{"compound": "CCaNNi", "space_group": "P4/nmm", "method": "DFT-r2SCAN", "DOS at the Fermi level [per eV per atom]": 0.30}
{"compound": "Pr₂S₅Sn", "space_group": "Pbam", "system": "absolute temperature 300 K", "method": "DFT-r2SCAN", "κph ∥ a [W m-1 K-1]": 1.4, "lattice thermal conductivity κl in the b direction [W m-1 K-1]": 1.9, "phonon thermal conductivity parallel to c [W m-1 K-1]": 3.2}
{"compound": "Pt2Sn3", "space_group": "R-3c", "system": "(11-20) surface, 10.2 Å film", "method": "DFT-r2SCAN", "WF [eV]": 4.26}
{"compound": "C₁₀H₁₂CuN₈S₂", "space_group": "P2₁/c", "method": "r²SCAN+rVV10", "total magnetic moment per atom [μ_B/atom]": 0.03}
{"compound": "BCa₂N₃Sr", "space_group": "P4/mmm", "system": "mobile holes (h⁺)", "method": "r²SCAN + spin-orbit coupling", "remark": "The undoped crystal's own electrons and holes change the coefficient by 10 μV/K or more up to 10¹⁹ per cm³ at 600 K and up to 10¹⁹ at 900 K, and the second set's often at heavier doping and lower temperature too. Those values, of which some even have their sign reversed, hang on the gap, and on giving electrons and holes the same relaxation time. r2SCAN usually makes a gap too narrow. HSE06 gives these bands a gap of 0.87 eV", "S at carrier concentration 1e+18 cm⁻³ and T = 300 K [μV/K]": 557, "S at carrier concentration 1e+19 cm⁻³ and T = 300 K [μV/K]": 360, "S at carrier concentration 1e+20 cm⁻³ and T = 300 K [μV/K]": 179, "S at carrier concentration 1e+21 cm⁻³ and T = 300 K [μV/K]": 42}
{"compound": "RbTbTe₂", "space_group": "R3̄m", "method": "DFT-r2SCAN", "compression modulus [GPa]": 30}
{"compound": "CoGaZn", "space_group": "Pmmm", "method": "DFT-r2SCAN", "remark": "The state that began with all its spins parallel has lost its moments, and lies 36 meV per spin above this order in r2SCAN, which is far less than parallel spins do in the model. So its spins don't follow the model, and none of these values can be relied on", "TN [K]": 673, "mean-field ordering temperature [K]": 805, "ΘCW [K]": -343, "bandwidth of spin-wave excitations [meV]": 719}
{"compound": "Ga₂La₂Ru", "space_group": "C2/m", "method": "DFT-r2SCAN", "elastic stiffness constant C46 [GPa]": 10.3}
{"compound": "HfTe₃", "space_group": "P2₁/m", "method": "r²SCAN+rVV10", "elastic stiffness constant C46 [GPa]": 0.0}
{"compound": "CuPtZr₂", "space_group": "P2₁/m", "method": "DFT-r2SCAN", "ε2^inter(3 eV)": 13, "ε2^inter(5 eV)": 9.0}
{"compound": "I₂La₂Pb", "space_group": "R3̄m", "system": "2D form, layer count 2", "method": "r²SCAN+D3(BJ)", "cleavage energy [J/m^2]": 0.20}
{"compound": "AgCuBi", "space_group": "I4mm", "system": "on the lattice of AgCuIn", "method": "DFT-HSE06", "theoretical Eg [eV]": 0.00}
{"compound": "LaSe₄Tl₂Y", "space_group": "P2/m", "method": "r²SCAN+rVV10", "electron effective mass [mₑ]": 0.92}
{"compound": "BeS", "space_group": "P4₂/mnm", "method": "DFT-HSE06", "theoretical smallest direct gap [eV]": 4.92}
{"compound": "CoO₅Sr₃", "space_group": "I4/mcm", "method": "r²SCAN+U shifted to the HSE06 gap", "long-wavelength index of refraction": 2.12, "electronic contribution to the dielectric constant": 4.50, "n at 589 nm": 2.87, "Δn (long-wavelength limit)": 0.127, "birefringence at 589 nm": 0.977, "direct-transition absorption onset at α = 1 × 10⁴ cm⁻¹ [eV]": 2.09}
{"compound": "Al₃SiY₂", "space_group": "Pmm2", "method": "DFT-r2SCAN", "N_4d(EF) of Y in states/(eV·Y atom)": 0.64, "N_3p(EF) of Al in states/(eV·Al atom)": 0.23, "N_3p(EF) of Si in states/(eV·Si atom)": 0.11}
{"compound": "Ni₅RhSe₈", "space_group": "F4̄3m", "method": "DFT-r2SCAN", "⟨V_Bader⟩(Ni) [Å³]": 11.3, "⟨V_Bader⟩(Rh) [Å³]": 20.1, "⟨V_Bader⟩(Se) [Å³]": 21.7}
{"compound": "rock-salt KF(100)/cubic ZnS(100) stack", "method": "r²SCAN+rVV10", "work of separation [J/m^2]": 0.615, "shortest distance across the interface [angstrom]": 2.05, "interfacial dipole shift [eV]": -2.28}
{"compound": "Al₂CaO₁₀Si₃", "space_group": "Cc", "method": "DFT-r2SCAN", "valence-band hole effective mass at an angle of 2° to c [mₑ]": 5.0}
{"compound": "BNiO₄Sc", "space_group": "Pmc2₁", "method": "r²SCAN+U", "hydrostatic pressure coefficient of the energy gap [meV/GPa]": -6.4, "theoretical slope of Eg versus the natural logarithm of volume [eV]": 1.04, "theoretical derivative of the smallest direct gap with respect to ln V [eV]": 1.03, "d(log moment)/d(log volume)": 0.02, "B [GPa]": 161}
{"compound": "InPd₂Sr", "space_group": "P6₃/mmc", "system": "(112̄4) slab", "method": "DFT-r2SCAN", "surface formation energy [J/m^2]": 0.91}
{"compound": "cubic double perovskite AlNbO₆Sr₂", "system": "H interstitial defect", "method": "r²SCAN with HSE06 band edges", "emission FWHM at room temperature for hole capture in charge state 0 [eV]": 0.68}
{"compound": "C₄Ta₅Ti", "space_group": "C2/m", "system": "(201̄) slab, terminated by half a layer of Ta, with 2 C beneath", "method": "DFT-r2SCAN", "WF [eV]": 3.88}
{"compound": "HfS₈Sn₂Ti", "space_group": "P3m1", "method": "r²SCAN+D3(BJ)", "remark": "doubtful", "electron effective mass [mₑ]": 1.17}
{"compound": "Al₂CoNi", "space_group": "P4/mmm", "system": "same cell size and shape as CoNiZn₂", "method": "DFT-r2SCAN", "average nearest-neighbor distance [angstrom]": 2.493, "avg. NN distance at the Al site (12 neighbors) [angstrom]": 2.571}
{"compound": "BCuSSe", "space_group": "I2₁2₁2₁", "system": "absolute temperature 300 K", "method": "DFT-r2SCAN", "κL along a in a single 100 nm grain [W m-1 K-1]": 3.0, "b-axis lattice thermal conductivity of a single 100 nm grain [W m-1 K-1]": 3.3, "intragranular κ_lat along the c axis (grain size 100 nm) [W m-1 K-1]": 3.2}
{"compound": "MgSb2Te4", "space_group": "R-3m", "method": "r²SCAN shifted to the HSE06 gap + spin-orbit coupling", "theoretical excess of the optical onset over the energy gap [eV]": 0.15, "direct-transition absorption onset at α = 10 × 10⁴ cm⁻¹ [eV]": 1.25, "direct contribution to the absorption coefficient at 589 nm [per μm]": 61, "ideal solar cell efficiency η (thickness L = 0.5 μm, direct absorption) [%]": 13.0}
{"compound": "InS", "space_group": "R3m", "method": "r²SCAN + spin-orbit coupling", "undoped thermopower at 900 K with ∇T along a [μV/K]": -603, "intrinsic c-axis thermopower at 900 K [μV/K]": 29}
{"compound": "Ga₆HfY", "space_group": "P4/mmm", "method": "DFT-r2SCAN", "zz component of the Y electric-field-gradient tensor in its principal axis system [×10²¹ V/m²]": 2.86, "EFG asymmetry (Y)": 0.00, "zz component of the Hf electric-field-gradient tensor in its principal axis system [×10²¹ V/m²]": -7.61, "EFG asymmetry (Hf)": 0.00, "magnitude of the Hf quadrupole coupling constant [MHz]": 620, "highest nuclear quadrupole resonance frequency of hafnium [MHz]": 133}
{"compound": "Al₂C₆Cl₁₀N₂S₄", "space_group": "P1̄", "system": "pressurized to 4.5 GPa", "method": "rVV10", "electron effective mass [mₑ]": 1.59}
{"compound": "Ir₂Si", "space_group": "Pnma", "method": "DFT-r2SCAN", "5d-projected electron count per Ir site in the occupied bands": 8.0, "centre of gravity of the occupied Ir 5d states with respect to the Fermi energy [eV]": -3.77, "3p-projected electron count per Si site in the occupied bands": 2.7, "centre of gravity of the occupied Si 3p states with respect to the Fermi energy [eV]": -5.72}
{"compound": "CrIrO₄", "space_group": "Cmmm", "system": "(010) slab", "method": "DFT-r2SCAN", "surface formation energy [J/m^2]": 1.20}